DFT results

1. W2Sc in No. 227: GGA-PBE formation energy 0.05 eV/atom
2. KClO4·H2O in No. 1: r2SCAN+rVV10 formation energy -0.85 eV/atom
3. CoCs3S3 in No. 63: r²SCAN formation energy -1.04 eV/atom
4. Re2La in No. 227: GGA-PBE formation energy 0.17 eV/atom
5. Ba3BN2I3 in P21/m: r2SCAN+rVV10 formation energy -1.67 eV/atom
6. Mg2Zn in Fm-3m: PET-MAD-S 1.6 (machine-learned potential) formation energy 0.05 eV/atom
7. Nb3SeI7 in No. 156: r2SCAN+rVV10 formation energy -0.74 eV/atom
8. W2ScCuO8 in No. 15: HSE formation energy -2.26 eV/atom